Calculated properties

DFT-r2SCAN predicts that YNi3B2 (space group P6/mmm) has a unit cell volume of 66.18 Å³ and a number of formula units Z of 1.